First-principles data

We ran r2SCAN meta-GGA on Sc3Ru3SiSb2 (P-62m) and found that its bare intraband plasma frequency ħω_p is 3.73 eV, its minimum unscreened plasma energy over polarizations is 1.15 eV, its energy of the lowest-lying plasmon is 18.30 eV, its solar absorptivity of the opaque material is 47 %, its fraction of daylight transmitted by a 10-nm-thick film is 23 % and its width of the hyperbolic frequency range is 1.13 eV.
When C8H13NO2 (P2_1) is calculated with r²SCAN+rVV10, the b-axis hole mass m_h,b is 6.1 m_0 and the hole effective mass at 5° from the a axis is 10 m_0.
When ordered AgIn0.5Ga0.5Te2 (I-4) is calculated with r2SCAN meta-GGA, the enthalpy of formation is -0.36 eV/atom.
When Bi2CuPdO6 (P21/c) is calculated with HSE06 hybrid DFT, the size of the largest magnetic moment inside any copper atomic sphere is 0.71 μ_B.
When Heusler Fe2TiSb is calculated with r2SCAN meta-GGA, the real relative permittivity (n² − k²) at 633 nm is 10 and the absorptive part ε_2 of the complex permittivity for 633 nm light is 20.
When Ruddlesden-Popper SrLa2Al2O7(103) surface (terminated by a half layer of Sr, with O beneath, from the bulk band edges) is calculated with HSE06 hybrid DFT, the E_vac − E_CBM is 1.06 eV.
We ran HSE06+D3 on solid hydrogen peroxide (HO) (P41212) (+2.4% biaxial strain in the (110) plane, other dimensions held) and found that its lowest optical phonon frequency at Γ (imaginary shown as negative) is 83.79 cm⁻¹.
We ran r²SCAN with spin–orbit coupling on SrCrNiAs2 (I-4m2) and found that its Ni orbital moment for magnetization along the c axis is 0.056 μ_B and its orbital moment μ_L of Ni for spins parallel to the a axis is 0.039 μ_B.